Calculated properties

- Zn₃SeTe₂ (Imm2): PET-OMAD-S+D3(BJ) (machine-learned potential) isotropic shear modulus μ (Hill approximation) 24.44 GPa, aggregate Young's modulus Y (VRH) 64.34 GPa, isotropic Poisson ratio (VRH) 0.316, longitudinal wave velocity of the polycrystalline aggregate 3.944 km s⁻¹, transverse elastic wave velocity in the polycrystal 2.045 km s⁻¹, Debye temperature from elastic constants 232.7 K
- Al4AsSb3 (P3m1): PBEsol isotropic shear modulus μ (Hill approximation) 29.43 GPa, aggregate Young's modulus Y (VRH) 75.28 GPa, stiffness matrix element C11 99.45 GPa, stiffness matrix element C12 38.77 GPa, stiffness matrix element C13 29.36 GPa
- MgPb₂S₂Se (Immm): SevenNet-l3i5 (machine-learned potential) isotropic shear modulus μ (Hill approximation) 19.25 GPa, aggregate Young's modulus Y (VRH) 51.91 GPa, isotropic Poisson ratio (VRH) 0.348, longitudinal wave velocity of the polycrystalline aggregate 3.576 km s⁻¹, transverse elastic wave velocity in the polycrystal 1.726 km s⁻¹, Debye temperature from elastic constants 197.8 K
- NiSiGe (P4/mmm), periodic 2/2 multilayer: SevenNet-0 (machine-learned potential) isotropic shear modulus μ (Hill approximation) 22.53 GPa, aggregate Young's modulus Y (VRH) 63.72 GPa, isotropic Poisson ratio (VRH) 0.414, longitudinal wave velocity of the polycrystalline aggregate 5.035 km s⁻¹, transverse elastic wave velocity in the polycrystal 1.925 km s⁻¹, Debye temperature from elastic constants 266.5 K
- Ni₆CuAu (P2/m), periodic 1/1 multilayer: EAM (force field) isotropic shear modulus μ (Hill approximation) 60.82 GPa, aggregate Young's modulus Y (VRH) 160.8 GPa, isotropic Poisson ratio (VRH) 0.322, longitudinal wave velocity of the polycrystalline aggregate 4.637 km s⁻¹, transverse elastic wave velocity in the polycrystal 2.376 km s⁻¹, Debye temperature from elastic constants 348.0 K
- Li₂TlGaTe₄ (I4̄): PET-OMAD-S+D3(BJ) (machine-learned potential) isotropic shear modulus μ (Hill approximation) 10.60 GPa, aggregate Young's modulus Y (VRH) 28.51 GPa, stiffness matrix element C11 38.10 GPa, stiffness matrix element C12 24.63 GPa, stiffness matrix element C13 26.89 GPa, stiffness matrix element C33 45.19 GPa
- Sr4AsP (Cmcm): PBEsol isotropic shear modulus μ (Hill approximation) 24.88 GPa, aggregate Young's modulus Y (VRH) 60.17 GPa, isotropic Poisson ratio (VRH) 0.209, longitudinal wave velocity of the polycrystalline aggregate 4.050 km s⁻¹, transverse elastic wave velocity in the polycrystal 2.456 km s⁻¹, Debye temperature from elastic constants 258.3 K
- Be2Sn2BiSb3 (C2): MACE-MPA-0 (machine-learned potential) isotropic shear modulus μ (Hill approximation) 21.50 GPa, aggregate Young's modulus Y (VRH) 57.05 GPa, isotropic Poisson ratio (VRH) 0.327, longitudinal wave velocity of the polycrystalline aggregate 3.751 km s⁻¹, transverse elastic wave velocity in the polycrystal 1.903 km s⁻¹, Debye temperature from elastic constants 206.7 K
- IrPdAl₄ (C2/m): MACE-MPA-0 (machine-learned potential) isotropic shear modulus μ (Hill approximation) 65.88 GPa, aggregate Young's modulus Y (VRH) 174.8 GPa, isotropic Poisson ratio (VRH) 0.327, longitudinal wave velocity of the polycrystalline aggregate 5.740 km s⁻¹, transverse elastic wave velocity in the polycrystal 2.911 km s⁻¹, Debye temperature from elastic constants 398.6 K
- In2Ga2AsSbP2 (Pm): PET-OMat-S (machine-learned potential) isotropic shear modulus μ (Hill approximation) 31.10 GPa, aggregate Young's modulus Y (VRH) 78.37 GPa, maximum phonon frequency at Γ (simulation cell) 333.5 cm-1, E_mix (ref. In₂Ga₂AsSb₃ and In₂Ga₂AsP₃, both Pm) 8.477 meV/atom, isotropic Poisson ratio (VRH) 0.260, Vickers hardness HV from an empirical formula 4.696 GPa
- Ge₆Se₅Te (C2/m): MACE-MPA-0 (machine-learned potential) isotropic shear modulus μ (Hill approximation) 26.74 GPa, aggregate Young's modulus Y (VRH) 63.02 GPa, isotropic Poisson ratio (VRH) 0.179, longitudinal wave velocity of the polycrystalline aggregate 3.503 km s⁻¹, transverse elastic wave velocity in the polycrystal 2.191 km s⁻¹, Debye temperature from elastic constants 249.8 K
- Ac₄SeS₃Cl₄ (P4̄3m): PBEsol isotropic shear modulus μ (Hill approximation) 22.47 GPa, aggregate Young's modulus Y (VRH) 59.83 GPa, maximum phonon frequency at Γ (simulation cell) 247.8 cm-1, E_mix (ref. AcSCl and AcSeCl, both F4̄3m) 2.351 meV/atom, isotropic Poisson ratio (VRH) 0.331, longitudinal wave velocity of the polycrystalline aggregate 3.876 km s⁻¹
- SrV2PdS8 (P-3): PBEsol isotropic shear modulus μ (Hill approximation) 19.69 GPa, aggregate Young's modulus Y (VRH) 51.20 GPa, stiffness matrix element C11 65.24 GPa, stiffness matrix element C12 30.05 GPa, stiffness matrix element C13 32.04 GPa
- RhNi (P4/mmm): PET-OMAD-S (machine-learned potential) isotropic shear modulus μ (Hill approximation) 117.7 GPa, aggregate Young's modulus Y (VRH) 306.3 GPa, stiffness matrix element C11 433.3 GPa, stiffness matrix element C12 155.3 GPa, stiffness matrix element C13 203.5 GPa, stiffness matrix element C33 328.1 GPa
- RuCoNi₂Si₈ (P4/mmm): PET-OMat-S (machine-learned potential) isotropic shear modulus μ (Hill approximation) 48.32 GPa, aggregate Young's modulus Y (VRH) 131.6 GPa, stiffness matrix element C11 200.8 GPa, stiffness matrix element C12 139.5 GPa, stiffness matrix element C13 135.9 GPa, stiffness matrix element C33 202.6 GPa
- ordered Sn₀.₅Ge₀.₁₂₅Si₀.₃₇₅ (R3m): HISS isotropic shear modulus μ (Hill approximation) 39.48 GPa, aggregate Young's modulus Y (VRH) 97.68 GPa, stiffness matrix element C11 111.2 GPa, stiffness matrix element C12 33.86 GPa, stiffness matrix element C13 30.70 GPa, stiffness matrix element C33 148.0 GPa
- Sc2OS (R-3m): SevenNet-l3i5 (machine-learned potential) isotropic shear modulus μ (Hill approximation) 72.66 GPa, aggregate Young's modulus Y (VRH) 181.4 GPa, stiffness matrix element C11 197.7 GPa, stiffness matrix element C12 57.44 GPa, stiffness matrix element C13 88.52 GPa, stiffness matrix element C33 227.6 GPa
- BaMg₂P₂O₈ (P3̄): WC isotropic shear modulus μ (Hill approximation) 22.37 GPa, aggregate Young's modulus Y (VRH) 61.03 GPa, stiffness matrix element C11 110.6 GPa, stiffness matrix element C12 61.82 GPa, stiffness matrix element C13 57.12 GPa
- Pt₄CoNi (P4/nmm), periodic 2/2 multilayer: EAM (force field) isotropic shear modulus μ (Hill approximation) 68.34 GPa, aggregate Young's modulus Y (VRH) 187.5 GPa, isotropic Poisson ratio (VRH) 0.372, longitudinal wave velocity of the polycrystalline aggregate 4.270 km s⁻¹, transverse elastic wave velocity in the polycrystal 1.928 km s⁻¹, Debye temperature from elastic constants 271.7 K
- Ta2V (P4/mmm): MACE-MPA-0 (machine-learned potential) isotropic shear modulus μ (Hill approximation) 37.69 GPa, aggregate Young's modulus Y (VRH) 106.0 GPa, stiffness matrix element C11 255.0 GPa, stiffness matrix element C12 155.5 GPa, stiffness matrix element C13 149.4 GPa, stiffness matrix element C33 270.9 GPa
- Cs₂TeS₂ (Cmc2₁): PET-OMat-S (machine-learned potential) isotropic shear modulus μ (Hill approximation) 5.71 GPa, aggregate Young's modulus Y (VRH) 14.86 GPa, isotropic Poisson ratio (VRH) 0.301, longitudinal wave velocity of the polycrystalline aggregate 2.270 km s⁻¹, transverse elastic wave velocity in the polycrystal 1.211 km s⁻¹, Debye temperature from elastic constants 118.8 K
- PdPtSi (P4/nmm): MACE-MPA-0 (machine-learned potential) isotropic shear modulus μ (Hill approximation) 27.78 GPa, aggregate Young's modulus Y (VRH) 79.29 GPa, stiffness matrix element C11 210.0 GPa, stiffness matrix element C12 163.0 GPa, stiffness matrix element C13 146.0 GPa, stiffness matrix element C33 317.8 GPa
- CaZn3O4 (Amm2): PBEsol isotropic shear modulus μ (Hill approximation) 23.84 GPa, aggregate Young's modulus Y (VRH) 66.74 GPa, isotropic Poisson ratio (VRH) 0.400, longitudinal wave velocity of the polycrystalline aggregate 5.562 km s⁻¹, transverse elastic wave velocity in the polycrystal 2.274 km s⁻¹
- NiCu2Al (P4/mmm): PET-OMAD-S (machine-learned potential) isotropic shear modulus μ (Hill approximation) 65.15 GPa, aggregate Young's modulus Y (VRH) 171.3 GPa, stiffness matrix element C11 199.3 GPa, stiffness matrix element C12 143.0 GPa, stiffness matrix element C13 123.5 GPa, stiffness matrix element C33 207.0 GPa